Computed values

Formula & Symmetry & System & Method & τ_median of heat-conducting phonons [ps] \\
\hline
MgUB2O7 & Pbcm & at 600 K & r2SCAN & 3.1 \\